PET-OMAD-S (machine-learned potential) run on trigonal Hf2TaC2N (P3m1) finished: lowest optical phonon at the zone centre (negative if imaginary) = 99.42 cm⁻¹
WC run on cubic strontium fluoride (Fm-3m), biaxially strained by +1.5% in the (110) plane, cell otherwise fixed finished: mean electron effective mass = 0.51 electron masses